Computed values

formula  method  remark  result
GaAs/In0.4375Al0.5Ga0.0625P interface on GaAs(001)  HSE06 + spin-orbit coupling  -  VBO (first layer relative to the second layer) 0.774 eV; calculated Eg(first layer) 1.304 eV; calculated Eg(second layer) 2.164 eV
amorphous Ti44La22Si20Hf14 oxide  r²SCAN+rVV10  a learned potential made the glass  electronic dielectric constant εel 4.12; static dielectric constant ε0 18.4